Calculated properties

rev-vdW-DF2 run on Ti2GeN (P63/mmc, no. 194) finished: unit cell volume (8 atoms) = 102.0 Å³, volume per atom = 12.75 Å³